First-principles data

compound & symmetry & case & method & lowest optical phonon at the zone centre (negative if imaginary) [cm⁻¹] \\
\hline
TeAsBr & P63mc & on the lattice of TeAsCl & r2SCAN+D3(BJ) & 31.88 \\